Computed values

orthorhombic Cu2GeSe3 (Imm2) by HSE06+SOC => hole mass in the heaviest direction 4.6 m_e, hole density of states mass 0.56 m_e, effective density of valence states at 300 K 1.1e+19 per cm³; vs measured: hole mass = 0.4 m_e